Computed values

Formula, Symmetry, Case, Method, Remark, Result, measured
Fe(CF3SO3)2·6H2O, P-1, -, r2SCAN+U+rVV10 shifted to the HSE06 gap, -, direct absorption onset at α = 1 μm⁻¹ 7.23 eV; theoretical E_onset − E_g 2.78 eV; direct absorption onset at α = 10 μm⁻¹ 8.15 eV; direct-transition absorption coefficient α(589 nm) 0.00 per μm; ideal solar cell efficiency for a 0.5 μm thick absorber with direct absorption only 0.0 %, -
InScSe3, Cmc21, -, r2SCAN+SOC, "The undoped crystal's own electrons and holes change the coefficient by 10 μV/K or more up to 10¹⁹ per cm³ at 900 K, and the second set's often at heavier doping and lower temperature too. Those values hang on the gap, and on giving electrons and holes the same relaxation time. r2SCAN usually makes a gap too narrow. HSE06 gives these bands a gap of 1.29 eV", electrical conductivity per relaxation time σ/τ of the undoped material at 600 K 0.0021 ×10¹⁸ per Ω m s; electrical conductivity per relaxation time σ/τ of the undoped material at 900 K 0.056 ×10¹⁸ per Ω m s, -
A-site-ordered perovskite Cu3Mn4O12Th, -, -, HSE, -, largest sphere-integrated Mn moment magnitude 3.15 μB; largest sphere-integrated Cu moment magnitude 0.72 μB, -
amorphous silicon aluminum oxynitride (Si0.93Al0.07O1.087N0.585), -, -, r2SCAN+rVV10, a learned potential made the glass, Cahill-Watson-Pohl minimum thermal conductivity at T = 300 K 1.3 W/(m K); Cahill-Pohl minimum thermal conductivity at high temperature 1.6 W/(m K); P-wave velocity V_P 7.54 km s⁻¹; transverse sound velocity v_t 4.40 km s⁻¹, -
Cs2GeO2S, C2/m, -, r2SCAN+rVV10, -, average Bader volume per Cs atom 37.5 Å^3; average Bader volume per Ge atom 10.0 Å^3; average Bader volume per O atom 19.1 Å^3; average Bader volume per S atom 36.7 Å^3, -
Ba2F6Pd, I4/mmm, -, PBEsol+DMFT, -, largest persistent d-electron local moment in the paramagnet 1.819 μB; largest unscreened (instantaneous) d-shell local moment 1.865 μB, -
CaCu2O4, Pmna, "Zn_Cu, 1 in 8", r2SCAN+D4, -, theoretical largest E_g near the Fermi energy 0.567 eV; theoretical energy separation between the highest filled and lowest empty states 0.567 eV, -
Mo2ReS5Te, Cm, -, rev-vdW-DF2, -, V/N 19.3 Å3/atom, -
AlGeO6Pa, P-31c, -, r2SCAN shifted to the HSE06 gap, -, direct absorption onset at α = 1 μm⁻¹ 4.75 eV; theoretical E_onset − E_g 0.18 eV; direct absorption onset at α = 10 μm⁻¹ 5.42 eV; direct-transition absorption coefficient α(589 nm) 0.00 per μm; ideal solar cell efficiency for a 0.5 μm thick absorber with direct absorption only 0.0 %, -
AlSb, F-43m, -, LDA, -, compressional wave velocity v_p 4.73 km s⁻¹; v_T 2.64 km s⁻¹; Debye temperature 285 K, "longitudinal speed of sound 4.85 km/s (298 K), transverse speed of sound 2.84 km/s, Debye temperature 292 K"
C20H20F6O4PS8, P-1, -, r2SCAN+rVV10, -, main component V_zz of the EFG tensor at P 0.42 ×10²¹ V/m²; P-site field-gradient asymmetry parameter 0.56, -
Cd2MgO3, Cmc21, at 300 K, r²SCAN, -, median mean free path Λ of thermal energy carriers 73 nm; median velocity of the phonons responsible for heat conduction 2.1 km s⁻¹; median heat-carrier lifetime 30 ps, -